Computed values

Q: What does r2SCAN's bands fitted to HSE06's (with spin-orbit coupling) give for Ag₂InGaTe₂Se₂ (C2) (temperature: 900, bands: hse06, carriers: holes, doping: 19)?
A: The band gap of the bands used, in HSE06 with spin-orbit coupling is 0.95 eV.

Task: estimate the r²SCAN result for magnesium hafnium oxide (Mg₃HfO₅) (Pmn2₁).
Answer: formation energy -3.19 eV per atom

Q: What does r²SCAN give for barium palladium gold germanide (Ba₂Pd₄AuGe₃) (P-4m2)?
A: The bulk modulus is 87 GPa.

Q: What does r2SCAN+rVV10 with HSE06 band edges give for PdTe (0001) [P6₃/mmc]/ZrO₂ (111) [Fm-3m] (remark: this method failed a lab check: a barrier's change between two metals on one substrate)?
A: The electron barrier is 1.76 eV and the hole barrier is 3.24 eV.